Crystal, Space group, Method, Result
Ca3SSe2, "Immm, No. 71", LDA, unit cell volume (12 atoms) 280.1 Å³
Ti8C2SeS, C222, PBEsol, unit cell volume 374.2 Å³; number of formula units Z 2
GeMg2O4, "P-3m1, No. 164", rigid-ion Morse (force field), unit cell volume (Z = 2) 159.6 Å³
At6F3LaY2, "Cm, No. 8", BEEF-vdW, unit cell volume (24 atoms) 810.6 Å³; volume per atom 33.78 Å³
Hf2O5V, "Cmcm, No. 63", PBE, unit cell volume (32 atoms) 434.2 Å³
CaIn2Ir2, "P2_1/m, No. 11", rMS-RPBEl, unit cell volume 221.8 Å³; number of formula units Z 2
Bi6Ca5Cl6NiO12, "Pm, No. 6", r²SCAN, unit cell volume 561.6 Å³; number of atoms in the cell 30; volume per atom 18.72 Å³
Cd2Mg2SSeTe2, "Pmm2, No. 25", PBE, unit cell volume 245.0 Å³; number of formula units Z 1
Se2TeZn3, "Imm2, No. 44", LDA, unit cell volume (Z = 2) 279.2 Å³
CoO2, "C2/m, No. 12", r²SCAN+U+rVV10, unit cell volume (Z = 2) 59.52 Å³
ClF3Tc, "P2_1/c, No. 14", r²SCAN+rVV10, unit cell volume (20 atoms) 336.8 Å³; volume per atom 16.84 Å³
AlMnPd, "P6_3/mmc, No. 194", r²SCAN, unit cell volume 88.80 Å³; number of formula units Z 2
Mg3Sc, Pm-3m, PBEsol, unit cell volume 89.93 Å³; number of formula units Z 1
MgCd2HgS4, P3m1, PBEsol+D3, unit cell volume 191.6 Å³; number of atoms in the cell 8
CoLiO4Sb, "Imma, No. 74", PBE+U, unit cell volume 329.8 Å³; number of formula units Z 4; volume per atom 11.78 Å³
InO8Rh3Sr2, "R3m, No. 160", SevenNet-l3i5 (machine-learned potential), "unit cell volume (hexagonal axes, Z = 3) 610.4 Å³"